* SnIn4Se7 (P-3m1, No. 164): rVV10 unit cell volume 321.2 Å³, number of atoms in the cell 12